First-principles data

HSE06 gives Li<sub>2</sub>LaPuO<sub>2</sub>Se<sub>2</sub> [P4mm, tetragonal] a calculated bandgap of 2.60 eV.

r²SCAN+rVV10 predicts that LaAt<sub>3</sub> [Cmcm, orthorhombic] has an in-plane effective electron mass m*<sub>e</sub>,∥ of 1.2 m0, an electron DOS effective mass of 1.6 m0, an effective density of states in the conduction band at 300 K of 5.3e+19 cm⁻³, an E<sub>CB2</sub> − E<sub>CB1</sub> of 0.10 eV, a m<sub>h</sub>* of 0.54 m0 and an in-plane effective mass of holes of 0.42 m0.

HSE06 predicts that a (1 1 0)-oriented surface of Ti<sub>2</sub>Al<sub>3</sub> [P4/m, tetragonal] (film thickness 8.9 Å) has an E<sub>vac</sub> − E<sub>F</sub> of 3.74 eV.

r2SCAN gives AlTiTaO<sub>6</sub> [P-31c, trigonal] an energy above the hull (EAH) of 52 meV atom⁻¹, an energy of cohesion of 6.89 eV/atom, a density of 6.46 g/cm³ and a ΔE<sub>f</sub> with SOC of -3.194 eV/atom.

OFR2 predicts that K<sub>4</sub>Cd<sub>4</sub>As<sub>2</sub>BiSb [I4mm, tetragonal] (lattice parameters set to K<sub>4</sub>Mg<sub>4</sub>As<sub>2</sub>BiSb values) has a calculated lowest direct band-gap energy E<sub>dir</sub> of 0.270 eV.

r2SCAN predicts that TiCr<sub>5</sub>Ga<sub>2</sub> [P-4m2, tetragonal] (at T = 300 K) (remark: metallic, and in good metals electrons carry most of the heat; the lattice part leaves out scattering by electrons, so may be too high) has an intragrain lattice thermal conductivity along a for a grain size of 100 nm of 9.9 W/(m K), a single-grain lattice thermal conductivity κ<sub>l</sub> (b axis, 100 nm grain) of 9.9 W/(m K) and a κ<sub>L</sub> ∥ c (within one 100 nm grain) of 8.9 W/(m K).

r2SCAN gives Rb<sub>3</sub>CuO<sub>2</sub> [P2<sub>1</sub>/c, monoclinic] (at T = 300 K) a wavenumber below which modes carry 50% of the heat in a polycrystal with 100 nm grains of 29 cm-1 and a wavenumber below which modes carry 90% of the heat in a polycrystal with 100 nm grains of 99 cm-1.

r²SCAN+U and HSE06 predicts that CrGeNbO<sub>6</sub> [P4<sub>2</sub>nm, tetragonal] has an ω<sub>LO</sub>,max of 823 cm-1.

r²SCAN+U predicts that CuZnCoF6 [C2/c] has an E<sub>form</sub> of -2.22 eV/atom.

r²SCAN + spin-orbit coupling predicts that Zr<sub>2</sub>FePtSb<sub>2</sub> [I-42d, tetragonal] (remark: The undoped crystal's own electrons and holes change the coefficient by 10 μV/K or more up to 10¹⁸ per cm³ at 900 K, and the second set's often at heavier doping and lower temperature too. Those values hang on the gap, and on giving electrons and holes the same relaxation time. HSE06 gives these bands a gap of 1.54 eV) has a thermoelectric power of the undoped crystal at 600 K of 109 μV/K and a thermoelectric power of the undoped crystal at 900 K of 32 μV/K.

r2SCAN predicts that Y3MgAgAu2In2 [Amm2] has an E<sub>form</sub> of -0.72 eV/atom.

r2SCAN gives CdPtF6 [R-3] a conduction-band effective mass of 2.50 m0.

r2SCAN predicts that V<sub>6</sub>PtIn [Pm-3, cubic] has a calculated bandgap of 0.00 eV.

PBEsol+D3(BJ) gives orthorhombic copper germanate (remark: not the ground state) a magnetic moment per atom of 0.18 μB per atom.

MACE-MPA-0 (machine-learned potential) gives NbMn<sub>4</sub>In [F-43m, cubic] a v<sub>L</sub> (polycrystal) of 5.396 km/s, a transverse acoustic velocity v<sub>T</sub> in polycrystalline form of 2.717 km/s and a Debye temperature from elastic constants of 380.4 K.

r2SCAN predicts that a (10-10)-oriented surface of Sc<sub>3</sub>N<sub>2</sub> [P-3m1, trigonal] (a half layer of Sc termination above ScN) has an E<sub>vac</sub> − E<sub>F</sub> of 3.39 eV.